r²SCAN gives Ni3Rb2S4 (Fmmm) an elastic constant (C11) of 77.4 GPa, an elastic constant (C12) of 38.2 GPa, an elastic constant (C13) of 12.0 GPa, an elastic constant (C22) of 80.2 GPa, an elastic constant (C23) of 12.8 GPa and an elastic constant (C33) of 27.8 GPa.